Simulation summary

## Fe$_2$Pa in Fd-3m
r²SCAN, harmonic results
lowest zone-centre optical mode frequency calculated with r2SCAN (negative if imaginary): 95 1/cm
highest Γ-point phonon frequency without LO-TO splitting (r2SCAN): 297 1/cm
lowest r2SCAN vibrational frequency among modes that double the unit cell (negative for an imaginary mode): 50 1/cm
max. imag. phonon freq. (r2SCAN, listed as negative, 0 if none): 0 1/cm
maximum phonon energy ħω_max (r²SCAN): 297 1/cm
r2SCAN phonon frequency averaged over all modes: 146 1/cm

## Pt$_{12}$Th in I4/mmm
r²SCAN, harmonic results
lowest zone-centre optical mode frequency calculated with r2SCAN (negative if imaginary): -20 1/cm
highest Γ-point phonon frequency without LO-TO splitting (r2SCAN): 233 1/cm
lowest r2SCAN vibrational frequency among modes that double the unit cell (negative for an imaginary mode): -8 1/cm
max. imag. phonon freq. (r2SCAN, listed as negative, 0 if none): -20 1/cm
maximum phonon energy ħω_max (r²SCAN): 250 1/cm